Calculated properties

With PBEsol on HSE06 bands + spin-orbit coupling, we obtain for electrons in MgGeP2 (space group I-42d) a drift mobility at room temperature of 480 cm2/V·s, a weighted carrier mobility at room temperature of 110 cm2/V·s, a diffusion coefficient D at room temperature of 12 cm²/s, a momentum relaxation time at room temperature of 100 fs, an acoustic phonon contribution to resistivity (to the nearest 5%) of 15 and a m*_cond(300 K) of 0.38 m_0.